DFT results

[HSE06 hybrid DFT] ZnGe0.107Si0.893As2 (I-42d), random solid solution: calculated E_g (with SOC) = 1.71 eV
[r2SCAN meta-GGA] NiSbAs (Pmn21): calculated E_g (with SOC) = 0.00 eV
[HSE06 hybrid DFT] Pd2AuBi (P4/mmm): calculated E_g (with SOC) = 0.00 eV
[r2SCAN meta-GGA] La12ZnSn3 (P4/mmm): calculated E_g (with SOC) = 0.00 eV
[r2SCAN meta-GGA] U2Nb3Ge4 (Pnma): calculated E_g (with SOC) = 0.00 eV
[r2SCAN meta-GGA] MgAu4Zn2Sn (R-3m): calculated E_g (with SOC) = 0.00 eV
[r2SCAN meta-GGA] Y3Sn7 (Cmmm): calculated E_g (with SOC) = 0.00 eV
[r2SCAN meta-GGA] Ba2Pd3Sn4Ge (P-4m2): calculated E_g (with SOC) = 0.00 eV
[r2SCAN meta-GGA] Zr2Ir3Pt3 (Pmmm): calculated E_g (with SOC) = 0.00 eV
[r2SCAN meta-GGA] Ta7Nb2Pd (P-1): calculated E_g (with SOC) = 0.00 eV
[r2SCAN meta-GGA] Ru4RhPt (C2/m): calculated E_g (with SOC) = 0.00 eV
[r2SCAN meta-GGA] AuGa8 (I4/mmm): calculated E_g (with SOC) = 0.00 eV